Calculated properties

Task: estimate the PBE0 result for KO6RbU2 (space group Fm-3m).
Answer: volume of the conventional unit cell 637.5 Å³, number of atoms in the cell 40 and volume per atom 15.94 Å³

Q: What does rev-vdW-DF2 give for palladium(IV) chloride (space group I4_1md)?
A: The cell volume is 444.3 Å³ and the number of formula units Z is 4.

Q: What does r²SCAN give for BiCuBr4 (space group P-1)?
A: The cell volume V is 373.2 Å³, the number of atoms in the cell is 12 and the volume per atom is 31.10 Å³.

Q: What does PBEsol give for MoO6Rh2 (space group P4_2/mnm)?
A: The unit cell volume (Z = 2) is 190.2 Å³.

Task: estimate the rVV10 result for ω-tantalum metal.
Answer: volume of the unit cell (3 atoms) 57.18 Å³

Q: What does SevenNet-l3i5 (machine-learned potential) give for hcp indium metal (remark: doubtful: it relaxed to a cell whose proportions differ from the given one's by over 8%)?
A: The cell volume (2 atoms) is 55.51 Å³.

Task: estimate the r²SCAN result for HMo2 (space group P-3m1).
Answer: unit cell volume 33.54 Å³ and number of formula units Z 1

Q: What does r²SCAN give for Na4O8PaPd3 (space group C2/m)?
A: The volume of the conventional unit cell (32 atoms) is 421.4 Å³.